Calculated properties

[r2SCAN+rVV10 with HSE06 band edges] MoTeS on ZrNCl: conduction-band offset (MoTeS minus ZrNCl) = -0.228 eV
[r2SCAN+rVV10 with HSE06 band edges] tungsten disulfide/ZnPS3 van der Waals heterostructure: conduction-band offset (WS2 minus ZnPS3) = -0.449 eV
[r2SCAN+rVV10 with HSE06 band edges] W0.5Mo0.5Se2/molybdenum disulfide van der Waals heterostructure: conduction-band offset (W0.5Mo0.5Se2 minus MoS2) = 0.478 eV
[r2SCAN+rVV10 with HSE06 band edges] bismuth oxychloride/magnesium thioaluminate van der Waals heterostructure: conduction-band offset (BiOCl minus MgAl2S4) = -1.79 eV
[r2SCAN+rVV10 with HSE06 band edges] BiI3 on MoSe2: conduction-band offset (BiI3 minus MoSe2) = -0.824 eV
[r2SCAN+rVV10 with HSE06 band edges] tungsten ditelluride/WSeTe van der Waals heterostructure: conduction-band offset (WTe2 minus WSeTe) = -0.388 eV
[r2SCAN+rVV10 with HSE06 band edges] LaOBr on MoSTe: conduction-band offset (LaOBr minus MoSTe) = 0.855 eV
[r2SCAN+rVV10 with HSE06 band edges] MgAl2S4 on HfS3: conduction-band offset (MgAl2S4 minus HfS3) = 1.72 eV
[r2SCAN+rVV10 with HSE06 band edges] molybdenum ditelluride/indium monoselenide van der Waals heterostructure: conduction-band offset (MoTe2 minus InSe) = 0.290 eV
[r2SCAN+rVV10 with HSE06 band edges] molybdenum ditelluride/platinum diselenide van der Waals heterostructure: conduction-band offset (MoTe2 minus PtSe2) = 0.276 eV
[r2SCAN+rVV10 with HSE06 band edges] PdS2 on ZrSe2: conduction-band offset (PdS2 minus ZrSe2) = 0.884 eV
[r2SCAN+rVV10 with HSE06 band edges] MoSTe/antimonene van der Waals heterostructure: conduction-band offset (MoSTe minus antimonene) = 0.0708 eV
[r2SCAN+rVV10 with HSE06 band edges] yttrium oxyiodide/zirconium nitride bromide van der Waals heterostructure: conduction-band offset (YOI minus ZrNBr) = 2.03 eV